When orthorhombic potassium sodium cobalt fluoride KNaCoF$_{4}$ in Fmm2 is calculated with PBE+U, the unit cell volume (28 atoms) is 425.2 Å³.

When tetragonal ruthenium iron silicide RuFeSi$_{4}$ in P4/mmm is calculated with PBE, the unit cell volume is 83.70 Å³ and the number of formula units Z is 1.